Computed values

Crystal; Space group; Method; Result
BiSb4Te2; C2/m; r2SCAN+D4; "unit cell volume 449.4 Å³; number of formula units Z 2"
tetragonal O3RuSr; I4/mcm; MACE-MPA-0 (machine-learned potential); conventional cell volume (Z = 4) 251.0 Å³
Ag3Pd2Sr2; C2/m; r²SCAN; "unit-cell volume (14 atoms) 316.7 Å³; volume per atom 22.62 Å³"
AlGaO4Zn; R3m; PET-OMat-S (machine-learned potential); conventional cell volume (hexagonal axes, 21 atoms) 224.6 Å³
LaAuSi3; P2/m; r²SCAN; "unit cell volume 201.1 Å³; number of atoms in the cell 10; volume per atom 20.11 Å³"
CNb3; Cmcm; r2SCAN+D3(BJ)-ATM; "conventional cell volume 229.5 Å³; number of atoms in the cell 16"
As2Li2Th; P-3m1; r²SCAN; "unit cell volume 112.0 Å³; number of atoms in the cell 5"
AlGa2Ta; I-4m2; SCAN; "cell volume V 123.4 Å³; number of atoms in the cell 8; volume per atom 15.42 Å³"
AlLiSe2; I-42d; mBEEF; unit-cell volume (Z = 4) 368.2 Å³
alpha-P2W; -; PET-MAD-S 1.6 (machine-learned potential); unit-cell volume (12 atoms) 176.3 Å³
BaSe6SrTi2; P4/mmm; GGA-PBE; "unit-cell volume 258.0 Å³; number of formula units Z 1"
TiTa2MoSi8; Pmm2; PET-MAD-S 1.6 (machine-learned potential); volume of the conventional unit cell (Z = 1) 170.9 Å³
BrI6IrPt; P312; r2SCAN+rVV10; unit cell volume (9 atoms) 325.9 Å³
CaO8Sn2Sr3; Amm2; GGA-PBEsol; "unit cell volume 407.1 Å³; number of formula units Z 2"
Ag2Cu3Al3; R32; GGA-PBEsol; "unit-cell volume (hexagonal axes) 340.8 Å³; number of formula units Z 3"
Mo3S7SeSn; P3m1; r2SCAN+D3(BJ); "unit cell volume 231.5 Å³; number of atoms in the cell 12"
AgAs2O7V; P-1; PBE+U; "unit cell volume 295.9 Å³; number of formula units Z 2; volume per atom 13.45 Å³"
AlLaTe2; Pm; r²SCAN; "unit cell volume 118.9 Å³; number of atoms in the cell 4"
Sb4S3SeTe2; R3m; PET-MAD-S 1.6+D3(BJ) (machine-learned potential); "volume of the conventional unit cell (hexagonal axes) 818.2 Å³; number of atoms in the cell 30"
Al8MoTi3; Imm2; GGA-PBEsol; "cell volume V 368.6 Å³; number of atoms in the cell 24; volume per atom 15.36 Å³"
CN2Ti2V; Imm2; PET-MAD-S 1.6 (machine-learned potential); "cell volume 113.3 Å³; number of atoms in the cell 12"
CaPPd; P6_3/mmc; r²SCAN; "volume of the conventional unit cell 119.2 Å³; number of formula units Z 2"
ZnRhF6; R-3; HISS; "unit cell volume (hexagonal axes, Z = 3) 310.4 Å³; volume per atom 12.93 Å³"
Al2Ta5W; P-4m2; HSE; conventional cell volume (8 atoms) 136.0 Å³